## Rh₂PtSb in P4/mmm
r2SCAN results
average Bader volume of Rh: 14.9 Å³
average Bader volume of Pt: 17.2 Å³
average Bader volume of Sb: 15.1 Å³

## barium metaniobate (BaNb₂O₆) in C2/m
PBEsol results
polycrystalline shear modulus in the Voigt-Reuss-Hill approximation: 40.49 GPa
isotropic Young's modulus in the Voigt–Reuss–Hill (VRH) scheme: 105.3 GPa
Poisson's ratio from the Hill-averaged bulk and shear moduli: 0.301
longitudinal sound velocity v_l (polycrystalline): 5.329 km/s
polycrystalline transverse sound velocity: 2.845 km/s

## MgPd₉Ga₂ in P4/mmm
r2SCAN results
shear modulus G: 40.4 GPa
Young's modulus E: 112 GPa
Poisson's ratio ν: 0.39
D_calc: 10.5 g/cc
bulk modulus: 164 GPa
A_U: 2.4

## Ag₂GeSe₂S in Cmc2₁
r2SCAN+rVV10 results
electron mass parallel to the c-axis: 0.095 mₑ
effective mass of electrons along the crystallographic b axis: 0.16 mₑ
m_e*[100]: 0.18 mₑ

## NiGa in C2/m
r2SCAN results
real relative permittivity (n² − k²) at 633 nm: -4.4
imaginary part of the dielectric function at 633 nm: 13

## L21 Ni₂ZnGe
r2SCAN results
shear modulus G: 42 GPa
Young's modulus E: 117 GPa

## Ba₂GaSnP in P2₁/m, T/K = 300
r2SCAN+rVV10 results
100 × F_cubic/F_harmonic at classical thermal displacements: 21
% of heat-carrying phonon scattering from 4ph processes: 12
Wigner coherence term as a percentage of total κ_L: 3

## Cs₂Pt₃Se₄ in Fmmm, light: 520, lifetime: 1, gap: HSE06, bands: semilocal, shift: -0.17
a photovoltaic cell's simulation (drift-diffusion from r2SCAN and HSE06, with an input set by hand) results
remark: with an input set by hand
power conversion efficiency under 520 nm laser illumination: 43.3 %
open-circuit voltage under 520 nm laser illumination: 1.53 V
short-circuit current density J_sc normalized to laser irradiance at 520 nm: 377 mA/W
fill factor (FF) under a 520 nm laser: 75 %

## HfVO₄(100) surface in Pmmm, 7.7 Å thin film
r2SCAN results
work function Φ: 4.33 eV

## Na₄LiInO₄ in Pmmn
G0W0@r2SCAN (with r2SCAN's spin-orbit coupling added) results
computed direct QP gap (G₀W₀+SOC): 4.34 eV
computed E_g,dir − E_g (G0W0+SOC): 0.00 eV

## amorphous As36Ge5Se59
r2SCAN+rVV10 results
remark: a learned potential made the glass
material density: 4.370 g/cc
elastic modulus: 15.304 GPa
average CN: 2.460
average bond distance: 2.421 Å
formation energy E_f: -0.069 eV per atom

## Ca₇In₃O₂ in Cmmm
r2SCAN results
product of resistivity and electron mean free path along the least favourable axis: 106 ×10⁻¹⁶ Ω m²
spin polarization of the current: -14 %

## non-crystalline In–O (40 at.% In and 60 at.% O), Al substituting for In (Al_In), averaged over sites
HSE06 results
remark: this method missed its lab check; a learned potential made the glass; only 1 of 6 sites gave a value
unrelaxed charge transition level from E_VBM, 0 → +1 in the 0 geometry: -0.15 eV
vertical transition level (0 → +1), depth below the conduction band minimum: 2.36 eV

## rhombohedral germanium telluride, Cl substituting for Te (Cl_Te), under the most favorable growth conditions for the defect
r2SCAN+rVV10 with HSE06 band edges results
remark: further charges may be stable
defect formation energy at the valence band maximum (q = +1): 0.75 eV
defect formation energy at the valence band maximum (q = 0): 1.48 eV

## GdNpSe₄ in Imm2
r2SCAN+rVV10 results
density of states at the Fermi energy: 0.55 per eV per atom

## Zr₂Ni₆Ga in P3̄m1
r2SCAN results
imaginary dielectric function ε_2 (interband only) at 3 eV: 15
imaginary dielectric function ε_2 (interband only) at 5 eV: 8.2